## monoclinic F6Sn2V in No. 15
r2SCAN+U results
largest sphere-integrated spin magnetic moment: 2.29 μB

## Ni3In in Pm-3m
r2SCAN results
V/N: 12.7 Å3/atom

## Cs2SiSe4 in C2/m
r2SCAN results
formation energy per atom: -1.04 eV atom⁻¹

## AlB2-type ZrB2 in P6/mmm
HSE06 + SOC results
number density of carriers of each sign without doping at 300 K: 1.3e+21 cm^-3
number density of carriers of each sign without doping at 600 K: 1.4e+21 cm^-3
number density of carriers of each sign without doping at 900 K: 1.4e+21 cm^-3